Simulation summary

## GeSiC2 (P-6m2, No. 187)
LDA results
unit cell volume: 58.69 Å³
number of formula units Z: 1
volume per atom: 14.67 Å³

## Cr3FeP4 (Pm, No. 6)
r2SCAN results
unit cell volume (8 atoms): 104.4 Å³
volume per atom: 13.05 Å³

## ZrZn3 (Pm-3m)
PBEsol results
cell volume (Z = 1): 64.40 Å³

## hexagonal InGaO3 (P6_3/mmc, No. 194)
PBEsol results
unit-cell volume (10 atoms): 115.5 Å³

## Ge7Si25 (P1, No. 1)
r2SCAN results
cell volume V: 661.1 Å³
number of formula units Z: 1

## HfTa3P4 (Pm-3m, No. 221)
PET-OMAD-S (machine-learned potential) results
volume of the conventional unit cell: 129.0 Å³
number of atoms in the cell: 8
volume per atom: 16.13 Å³

## FeNi6 (I4/mmm, No. 139)
r2SCAN results
volume of the unit cell: 149.8 Å³
number of formula units Z: 2
volume per atom: 10.70 Å³

## PrCo6Cu3In2 (P6_3/mmc, No. 194)
PBE results
unit cell volume: 349.4 Å³
number of atoms in the cell: 24

## Rb3CeV2O8 (P-3m1, No. 164)
r2SCAN+U results
unit cell volume (Z = 1): 256.9 Å³

## CaSc2SnO6 (R3, No. 146)
SevenNet-0 (machine-learned potential) results
unit cell volume (hexagonal axes, Z = 3): 384.3 Å³

## In2STe2 (Imm2, No. 44)
HSE06 results
volume of the unit cell (10 atoms): 343.4 Å³
volume per atom: 34.34 Å³

## AgAl (P-3m1, No. 164)
PBEsol results
volume of the unit cell (4 atoms): 65.27 Å³
volume per atom: 16.32 Å³

## ZnIn2Se4 (Ama2, No. 40)
PET-OMAD-S+D3(BJ) (machine-learned potential) results
cell volume V: 704.8 Å³
number of atoms in the cell: 28

## KTlGeF6 (P312, No. 149)
r2SCAN results
cell volume: 168.0 Å³
number of atoms in the cell: 9
volume per atom: 18.67 Å³

## gahnite (ZnAl2O4)
PBE results
unit-cell volume (Z = 8): 546.8 Å³

## Sc5SbSe5 (Cm)
r2SCAN results
unit cell volume: 501.2 Å³
number of formula units Z: 2
volume per atom: 22.78 Å³

## FeSiO3 (Pbca)
HSE06+D3 results
remark: D3 may have made this false
conventional cell volume: 863.2 Å³
number of formula units Z: 16

## Hg2STe (P4/mmm, No. 123)
PBEsol results
cell volume V (4 atoms): 95.61 Å³

## CdHg3Zn4Se8 (P3m1, No. 156)
Stillinger-Weber (force field) results
unit cell volume (16 atoms): 403.7 Å³
volume per atom: 25.23 Å³

## Pb2Sn2S2TeSe (C2/m)
N12 results
remark: doubtful: the cells may differ in a second way, such as a distortion that only some of them made, so their differences needn't come from the stated change
conventional cell volume (32 atoms): 901.0 Å³

## SrCr6S8 (R-3, No. 148)
r2SCAN results
unit cell volume (hexagonal axes): 849.2 Å³
number of formula units Z: 3
volume per atom: 18.87 Å³

## Sr2TiO(AsO4)2 (P21/c)
HSE06 results
unit-cell volume: 739.8 Å³
number of formula units Z: 4

## MgHgSe2 (R-3m, No. 166)
r2SCAN+D3(BJ) results
conventional cell volume (hexagonal axes): 330.0 Å³
number of atoms in the cell: 12

## SnWS3Se (P3m1)
rev-vdW-DF2 results
cell volume (Z = 1): 126.3 Å³

## In2Ga2Sn3 (P-1)
r2SCAN results
volume of the unit cell (Z = 1): 179.0 Å³

## RbCoTiS3 (P21/m)
r2SCAN results
unit-cell volume (Z = 2): 260.4 Å³

## Ga17O21N3 (Cm, No. 8)
r2SCAN+rVV10 results
cell volume: 839.7 Å³
number of atoms in the cell: 82

## Ru3Ir5 (Amm2, No. 38)
PBEsol results
unit cell volume: 220.5 Å³
number of atoms in the cell: 16

## BeCu2SiSe4 (I-42m, No. 121)
PET-OMAD-S (machine-learned potential) results
cell volume: 309.4 Å³
number of atoms in the cell: 16

## Pb4Bi3Fe2Cr3O16 (C2, No. 5)
r2SCAN+U results
unit cell volume: 835.0 Å³
number of formula units Z: 2

## La2GaAlO6 (R-3)
r2SCAN results
cell volume V (hexagonal axes, 30 atoms): 340.6 Å³

## GeSn5N8 (Pm)
PBEsol results
cell volume (14 atoms): 218.8 Å³